Nb3Ru5Ni4 intermetallic (space group Pmmm, #47), -3% (100) biaxial strain; r²SCAN; maximum distance from Nb to its first-shell neighbors 2.700 Å; lattice strain Δd/d_0 of the (100) planes 3.128 %